Computed values

compound	symmetry	system	method	remark	result	observed
HfPd5Pt6	P2/m	-	DFT-r2SCAN	metallic, and in good metals electrons carry most of the heat	ratio of bulk modulus to shear modulus 3.21; vl 4.34 km s⁻¹; vt 2.04 km s⁻¹; average sound velocity 2.30 km s⁻¹; characteristic Debye temperature Θ 275 K; lower limit of lattice thermal conductivity 0.76 W/(m K)	-
Mg₃CdO₄	Cmmm	-	DFT (LDA)	-	lowest zone-center optical phonon frequency (negative if imaginary) 152.8 cm-1; mean high-frequency relative permittivity 3.844; directionally averaged long-wavelength refractive index 1.960	-
ZnCdTeSe	R3m	-	r²SCAN and r²SCAN+rVV10	-	maximum Pockels coefficient r_max 5.04 pm/V; (n³r)_max 95.7 pm/V; maximum electro-optic figure of merit n³r/ε (ε along the field) 9.47 pm/V	-
CuMg₃Y	I4mm	-	DFT-r2SCAN	-	⟨V_Bader⟩(Y) 19.9 Å3; ⟨V_Bader⟩(Mg) 17.4 Å3; ⟨V_Bader⟩(Cu) 40.9 Å3	-
Nb(110) deposited on olivine-structured BeAl₂O₄(100)	-	-	r²SCAN+rVV10	this method failed a lab check: a work of adhesion's change between two substrates	work of separation W_sep 1.99 J/m^2; metal–substrate work of adhesion Wa (not exceeding 2σ_metal) 1.99 J/m^2; wetting angle θ 101 degrees	-
Ta₂TiGeC₄	R3m	-	DFT-r2SCAN	-	enthalpy of formation -0.26 eV per atom	-
amorphous Ge-Se-Si (37 at.% Se and 25 at.% Si, balance Ge)	-	-	r²SCAN with HSE06's shift	a learned potential made the glass	refractive index n at λ = 1550 nm 3.393	-
Ce₂Ge₃O₉	P1̄	-	r²SCAN+U	-	elastic stiffness constant C11 285 GPa; elastic stiffness constant C12 93.5 GPa; elastic stiffness constant C13 108 GPa; elastic stiffness constant C22 204 GPa; elastic stiffness constant C23 117 GPa; elastic stiffness constant C33 246 GPa	-
CrAl₂Bi₈Si₉O₃₆	Pm	-	G0W0 with spin-orbit coupling	-	computed VBM–CBM gap 3.85 eV	-
AuWTi₂	Ama2	-	r²SCAN+SOC	doubtful: the average over energy may be far from the value at the Fermi level itself, and can even change the other way	mean density of states in a window of roughly ±0.2 eV centred on EF 0.666 states/eV per atom	-
As₅Te₇I	Cm	-	r²SCAN+SOC	The undoped crystal's own electrons and holes change the coefficient by 10 μV/K or more up to 10¹⁹ per cm³ at 600 K and up to 10²⁰ at 900 K, and the second set's often at heavier doping and lower temperature too. Those values, of which some even have their sign reversed, hang on the gap, and on giving electrons and holes the same relaxation time. r2SCAN usually makes a gap too narrow. HSE06 gives these bands a gap of 0.57 eV	undoped σ/τ along the least conducting axis at room temperature 0.0010 ×10¹⁸ per Ω m s; undoped σ/τ along the least conducting axis at 600 K 0.090 ×10¹⁸ per Ω m s; undoped σ/τ along the least conducting axis at 900 K 0.49 ×10¹⁸ per Ω m s	-
ZnPt₇Ca₂P₃	I4̄m2	neutral V(Pt) center (site 1 of 4), supercell size: 26 atoms	DFT-HSE06	-	mean density of states in a window of roughly ±0.4 eV centred on EF 0.261 states/eV per atom	-
CuMg₃Sr	P2₁/m	-	BLYP	-	mean density of states in a window of roughly ±0.4 eV centred on EF 0.537 states/eV per atom	-
Sr2AgAu4Ge3	P-4m2	-	DFT-r2SCAN	metallic, and in good metals electrons carry most of the heat	ratio of bulk modulus to shear modulus 4.13; vl 3.29 km s⁻¹; vt 1.41 km s⁻¹; average sound velocity 1.59 km s⁻¹; characteristic Debye temperature Θ 170 K; lower limit of lattice thermal conductivity 0.44 W/(m K)	-
Cu2InGaSe4	I-4	-	DFT-r2SCAN	-	(s11 + s12) at T = 0 K 13.7 1/TPa; S13 at 0 K -8.40 1/TPa; S33 at 0 K 21.8 1/TPa	-
Ni₄PdCo₂Ru	P4̄m2	-	SevenNet-l3i5 (machine-learned potential)	-	V/N 11.8 Å³/atom	-
Ti₅Si₂As	I4/mcm	-	DFT-r2SCAN	-	3d-projected electron count per Ti site in the occupied bands 3.0; titanium 3d band centre (filled states only, Fermi level at zero) -1.42 eV; 3p-projected electron count per Si site in the occupied bands 3.1; silicon 3p band centre (filled states only, Fermi level at zero) -3.19 eV; 4s-projected electron count per As site in the occupied bands 1.5; arsenic 4s band centre (filled states only, Fermi level at zero) -11.84 eV	-
ZnNa₆Br₆Cl₂	Fm3̄m	-	r²SCAN+rVV10	-	energy above the ground-state hull 25 meV per atom; cohesive energy 3.04 eV per atom; ρ 3.29 g cm⁻³	-
double perovskite DyBa₂SbO₆	-	-	DFT-PBEsol	-	a-axis lattice constant 8.415 Å; ρ 7.301 g cm⁻³; nearest-neighbor distance averaged over all atoms 2.216 Å	a = 8.431 Å (cubic), density 7.259 g/cm³ (cubic)
Ga3Al5As8	Cm	+1.5% uniaxial strain along [001]	DFT-r2SCAN	-	a-axis lattice constant 13.92 Å; cell length b 7.990 Å; c-axis length 7.052 Å; ρ 4.255 g cm⁻³; nearest-neighbor distance averaged over all atoms 2.458 Å; d_min(Al–first shell) 2.453 Å	-
SrNi2Cu3	P6/mmm	-	HISS	-	computed VBM–CBM gap 0.00 eV	-
Mg₂CdRbCsO₄	Cm	-	DFT-r2SCAN	-	electron effective mass m* 0.36 m_e	-
AlGaO₃	R32	Hᵢ center, growth conditions giving the lowest defect formation energy	r²SCAN with HSE06 band edges	-	defect formation enthalpy with the Fermi energy at midgap 1.30 eV	-
In₄HgP₄S	R3m	V(S) center	r²SCAN+rVV10 with HSE06 band edges	-	(+2/0) thermodynamic transition level above the valence band edge 0.37 eV; (+2/0) thermodynamic transition level below the conduction band edge 0.80 eV	-
PaAlCaO₅	C2/c	-	DFT-r2SCAN	-	3p-projected electron count per Al site in the occupied bands 0.7; band center ε_3p − E_VBM of occupied Al states -2.78 eV; 6d-projected electron count per Pa site in the occupied bands 1.6; band center ε_6d − E_VBM of occupied Pa states -2.87 eV; 5f-projected electron count per Pa site in the occupied bands 1.5; band center ε_5f − E_VBM of occupied Pa states -1.54 eV	-
Cu2ZnSiS2Te2	C2	+1.5% biaxial strain in the (001) plane, other dimensions held	DFT-r2SCAN	-	computed VBM–CBM gap 0.98 eV	-
NbK₂CsO₄	I4̄2m	-	DFT-r2SCAN	-	2p-projected electron count per O site in the occupied bands 5.0; band center ε_2p − E_VBM of occupied O states -0.95 eV	-
Sn₂MoTi₅	I4/mmm	-	DFT-r2SCAN	-	enthalpy of formation -0.29 eV per atom	-
HfTaNbC3	Imm2	-1.5% uniaxial strain along [100]	DFT-PBEsol	-	lowest zone-center optical phonon frequency (negative if imaginary) 142.9 cm-1	-
Sn_Si substitutional impurity at the Ti₅Si₃(0001)∥Si(111) interface	-	impurity sheet density 1.95×10¹⁴ cm⁻²	DFT-r2SCAN	another sort of site lies lower; the contact is strongly strained; a lone dopant may differ; an idealized interface; this method failed its lab check	energy of segregation from the silicon interior to the interface -0.73 eV; segregation energy E_seg from the Ti₅Si₃ interior -1.02 eV; E(impurity in Ti₅Si₃) − E(impurity in Si) 0.30 eV	-
Pd₃SbTe	Pmc2₁	-	DFT-r2SCAN	-	4d-projected electron count per Pd site in the occupied bands 9.3; palladium 4d band centre (filled states only, Fermi level at zero) -3.28 eV; 5s-projected electron count per Sb site in the occupied bands 1.7; antimony 5s band centre (filled states only, Fermi level at zero) -9.87 eV; 5p-projected electron count per Sb site in the occupied bands 3.2; antimony 5p band centre (filled states only, Fermi level at zero) -4.05 eV	-
ZnAg₂La₂	C2/m	-	DFT-r2SCAN	-	μ0M 0.019 T; DOS spin polarization at EF -6 %	-